Simulation summary

chalcopyrite MgSnAs$_{2}$ (space group I$\bar{4}$2d, tetragonal) by derived from AMSET without the carriers' screening of phonons (r2SCAN's bands fitted to HSE06's, with spin-orbit coupling), and from the phonons' Boltzmann equation (r2SCAN+rVV10) → zT_max (n-type, 300 K, calculated κ$_{lat}$) 0.0138